Y$_3$BeCrS$_7$ [P6$_3$] / r²SCAN / Pugh's ductility index (B/G) 1.42 / compressional wave velocity 5.47 km s⁻¹ / shear wave velocity 3.30 km s⁻¹ / mean sound velocity v$_m$ 3.65 km s⁻¹ / θ$_{Debye}$ 400 K / glass limit of κ$_{lat}$ 0.91 W/(m·K)
YTeI [Pmmn] / r2SCAN+rVV10 / Pugh's ductility index (B/G) 1.51 / compressional wave velocity 2.86 km s⁻¹ / shear wave velocity 1.70 km s⁻¹ / mean sound velocity v$_m$ 1.88 km s⁻¹ / θ$_{Debye}$ 166 K / glass limit of κ$_{lat}$ 0.31 W/(m·K)
L12 UIr$_3$ / r²SCAN (remark: metallic, and in good metals electrons carry most of the heat) / Pugh's ductility index (B/G) 2.04 / compressional wave velocity 4.68 km s⁻¹ / shear wave velocity 2.55 km s⁻¹ / mean sound velocity v$_m$ 2.84 km s⁻¹ / θ$_{Debye}$ 334 K / glass limit of κ$_{lat}$ 0.84 W/(m·K) [expt.: Debye temperature = 293 K (AuCu3 type, polycrystal, calorimetric, low-temperature specific heat)]
BaTiS$_3$ [Cc] / r²SCAN / Pugh's ductility index (B/G) 2.12 / compressional wave velocity 4.08 km s⁻¹ / shear wave velocity 2.20 km s⁻¹ / mean sound velocity v$_m$ 2.45 km s⁻¹ / θ$_{Debye}$ 254 K / glass limit of κ$_{lat}$ 0.57 W/(m·K)
CaPdSb [Pnma] / r²SCAN (remark: metallic, and in good metals electrons carry most of the heat) / Pugh's ductility index (B/G) 2.18 / compressional wave velocity 4.34 km s⁻¹ / shear wave velocity 2.32 km s⁻¹ / mean sound velocity v$_m$ 2.59 km s⁻¹ / θ$_{Debye}$ 272 K / glass limit of κ$_{lat}$ 0.62 W/(m·K)
ErIrSi [Pnma] / r²SCAN (remark: metallic, and in good metals electrons carry most of the heat) / Pugh's ductility index (B/G) 1.90 / compressional wave velocity 4.73 km s⁻¹ / shear wave velocity 2.64 km s⁻¹ / mean sound velocity v$_m$ 2.93 km s⁻¹ / θ$_{Debye}$ 337 K / glass limit of κ$_{lat}$ 0.83 W/(m·K)
Sb$_{16}$Se$_3$ [R-3m] / r2SCAN+rVV10 (remark: metallic, and in good metals electrons carry most of the heat) / Pugh's ductility index (B/G) 1.58 / compressional wave velocity 3.42 km s⁻¹ / shear wave velocity 2.01 km s⁻¹ / mean sound velocity v$_m$ 2.22 km s⁻¹ / θ$_{Debye}$ 214 K / glass limit of κ$_{lat}$ 0.43 W/(m·K)
Mg$_4$Ga$_5$ [C2/m] / r²SCAN (remark: metallic, and in good metals electrons carry most of the heat) / Pugh's ductility index (B/G) 2.36 / compressional wave velocity 4.41 km s⁻¹ / shear wave velocity 2.29 km s⁻¹ / mean sound velocity v$_m$ 2.57 km s⁻¹ / θ$_{Debye}$ 286 K / glass limit of κ$_{lat}$ 0.70 W/(m·K)
RhI$_3$ [C2/m] / r2SCAN+rVV10 / Pugh's ductility index (B/G) 1.73 / compressional wave velocity 2.51 km s⁻¹ / shear wave velocity 1.43 km s⁻¹ / mean sound velocity v$_m$ 1.59 km s⁻¹ / θ$_{Debye}$ 149 K / glass limit of κ$_{lat}$ 0.29 W/(m·K)
Na2HgPb [F-43m] / r²SCAN (remark: metallic, and in good metals electrons carry most of the heat) / Pugh's ductility index (B/G) 2.38 / compressional wave velocity 2.46 km s⁻¹ / shear wave velocity 1.27 km s⁻¹ / mean sound velocity v$_m$ 1.43 km s⁻¹ / θ$_{Debye}$ 145 K / glass limit of κ$_{lat}$ 0.33 W/(m·K)
W$_3$Mo [Cmmm] / r²SCAN (remark: metallic, and in good metals electrons carry most of the heat) / Pugh's ductility index (B/G) 2.02 / compressional wave velocity 5.50 km s⁻¹ / shear wave velocity 3.00 km s⁻¹ / mean sound velocity v$_m$ 3.35 km s⁻¹ / θ$_{Debye}$ 397 K / glass limit of κ$_{lat}$ 1.0 W/(m·K)
CaYPd$_4$Ge$_2$ [P-6m2] / r²SCAN (remark: metallic, and in good metals electrons carry most of the heat) / Pugh's ductility index (B/G) 2.34 / compressional wave velocity 4.34 km s⁻¹ / shear wave velocity 2.26 km s⁻¹ / mean sound velocity v$_m$ 2.53 km s⁻¹ / θ$_{Debye}$ 284 K / glass limit of κ$_{lat}$ 0.70 W/(m·K)